| compound | space group | theory | energy of formation [eV per atom] |
|---|---|---|---|
| triclinic LiFeV(PO4)2(OH)2 | P1, triclinic | r²SCAN+U | -2.18 |
| tetragonal Pd3Al | I4/mmm, tetragonal | PET-MAD-S 1.6 (machine-learned potential) | -0.63 |
| orthorhombic GdCoAl4 | Cmcm, orthorhombic | DFT-r2SCAN | -0.48 |
| monoclinic MnICl | P2_1/m, monoclinic | r²SCAN+U+rVV10 | -1.22 |
| W8AlB3 | P422 | DFT-PBEsol | -0.13 |
| orthorhombic LaCuO2 | Pmma, orthorhombic | vdW-DF2 | -2.41 |
| hexagonal Hf2In | P6_3/mmc, hexagonal | DFT-r2SCAN | -0.15 |
| hexagonal HfZrCS | P6_3mc, hexagonal | DFT-r2SCAN | -1.52 |